According to Boltzmann equation in r2SCAN+U, Cu₂NiO₅Si (C2/m) has a share of the lattice thermal conductivity that is tunnelling between modes at 300 K by the Boltzmann equation in r2SCAN+U of 5.34 % and a mean width of the phonons, as a share of their frequency, at 300 K by the Boltzmann equation in r2SCAN+U of 2.26 %.